## triclinic Al16Zn8Li16Se39 [P1]
DFT-HSE06 results
calculated minimum direct band gap: 3.17 eV
calculated E_gap with SO coupling: 3.13 eV